When V2GeSn in P3m1, no. 156 is calculated with GGA-PBE, the unit-cell volume is 79.19 Å³ and the number of formula units Z is 1.

When C12H10N2Te2 in P1, no. 1 is calculated with r2SCAN+D3(BJ) (remark: doubtful: the cell isn't fully relaxed), the unit cell volume is 304.1 Å³, the number of formula units Z is 1 and the volume per atom is 11.70 Å³.

When Zr3Au6Fe2Co in C2/m is calculated with BEEF-vdW, the unit cell volume is 408.3 Å³, the number of formula units Z is 2 and the volume per atom is 17.01 Å³.

We ran r2SCAN+U on Sr3VO5 in P1 and found that its unit cell volume is 513.0 Å³, its number of formula units Z is 4 and its volume per atom is 14.25 Å³.